DFT results

crystal & symmetry & functional & remark & result \\
\hline
WMoSi4 & Cmme & PET-OMAD-S (machine-learned potential) & - & cell volume V 319.8 Å³; number of atoms in the cell 24 \\
trigonal Ga$_{2}$InSbAs$_{2}$ & No. 156 & PET-OMAD-S (machine-learned potential) & - & unit cell volume 158.7 Å³; number of formula units Z 1 \\
trigonal RbNaCdF$_{6}$ & No. 149 & HSE06 & - & conventional cell volume (Z = 1) 176.2 Å³ \\
monoclinic LiSrBO$_{3}$ & No. 14 & PBEsol & - & unit cell volume 279.1 Å³; number of atoms in the cell 24 \\
monoclinic Na$_{2}$Tl$_{2}$Se$_{5}$S & No. 8 & r2SCAN & doubtful: it relaxed to a cell whose proportions differ from the given one's by over 8% & unit cell volume 577.1 Å³; number of atoms in the cell 20 \\
tetragonal Th$_{5}$Co$_{9}$Si$_{11}$ & No. 82 & r2SCAN & - & cell volume V 787.5 Å³; number of formula units Z 2 \\
tetragonal SrCa$_{2}$Ga$_{2}$ & No. 127 & PBEsol & - & volume of the conventional unit cell 290.5 Å³; number of atoms in the cell 10; volume per atom 29.05 Å³ \\
Zr2N & P42/mnm & OFR2 & - & unit-cell volume 95.55 Å³; number of atoms in the cell 6 \\
hexagonal Sc$_{10}$In$_{3}$Te$_{3}$ & No. 189 & r2SCAN+rVV10 & - & volume of the conventional unit cell 366.9 Å³; number of formula units Z 1 \\
tetragonal ZrPd$_{2}$Au & No. 139 & HSE06 & - & unit cell volume 133.1 Å³; number of atoms in the cell 8; volume per atom 16.64 Å³ \\
monoclinic Rh$_{3}$IrPt$_{4}$ & No. 12 & r2SCAN & - & unit cell volume (16 atoms) 233.1 Å³; volume per atom 14.57 Å³ \\
monoclinic Pb$_{3}$Pt$_{2}$S$_{4}$Se & No. 8 & PBEsol & - & volume of the unit cell 451.1 Å³; number of atoms in the cell 20 \\
cubic ordered ScSe$_{0.25}$S$_{0.75}$ & No. 221 & PET-OMAD-S (machine-learned potential) & - & volume of the unit cell 141.6 Å³; number of atoms in the cell 8 \\
RbFeCrSe2 & I-4m2 & r2SCAN & - & conventional cell volume 239.8 Å³; number of atoms in the cell 10 \\
tetragonal HfZr$_{3}$Ga$_{4}$Sb$_{4}$ & No. 107 & r2SCAN & - & unit cell volume 520.8 Å³; number of formula units Z 2 \\
DySbTe3 & R3m & rev-vdW-DF2 & - & unit-cell volume (hexagonal axes, 15 atoms) 496.6 Å³ \\